{"compound": "Sc-Hf-Zr compound ScHf₂Zr₅", "space_group": "I4/mmm, no. 139", "method": "r2SCAN meta-GGA", "Sc 3d electron count per atom (filled states)": 1.8, "mean energy of the filled scandium 3d states measured from the Fermi level [eV]": -1.23, "Hf 5d electron count per atom (filled states)": 3.0, "mean energy of the filled hafnium 5d states measured from the Fermi level [eV]": -1.36, "Zr 4d electron count per atom (filled states)": 3.1, "mean energy of the filled zirconium 4d states measured from the Fermi level [eV]": -1.36}